Q: What does PBEsol give for Ba₄Hf₃SnO₁₂ [P4/mmm]?
A: The unit cell volume is 285.6 Å³ and the number of formula units Z is 1.

Task: estimate the SevenNet-0 (machine-learned potential) result for LaEuAg₂Cu₂Ge₄ [C222].
Answer: unit cell volume 396.7 Å³ and number of formula units Z 2

Task: estimate the r2SCAN+rVV10 result for potassium hexaiodotellurate (K₂TeI₆) [P4₂/m].
Answer: cell volume V 819.9 Å³ and number of formula units Z 2

Q: What does r2SCAN+U give for Cu3MgSi4O12 [Pmna]?
A: The unit cell volume is 457.2 Å³, the number of atoms in the cell is 40 and the volume per atom is 11.43 Å³.

Q: What does r2SCAN give for Na₂CuSbS₄ [Pmm2]?
A: The unit cell volume (Z = 1) is 199.7 Å³.

Q: What does HSE06 give for PtCuGaCd [F-43m]?
A: The volume of the conventional unit cell is 248.7 Å³ and the number of atoms in the cell is 16.

Q: What does PET-OMat-S (machine-learned potential) give for In₄AlAs₅ [I-4]?
A: The cell volume V is 565.2 Å³ and the number of formula units Z is 2.

Task: estimate the r2SCAN+rVV10 result for Al₂WO₆ [P-31m].
Answer: unit cell volume 83.25 Å³ and number of atoms in the cell 9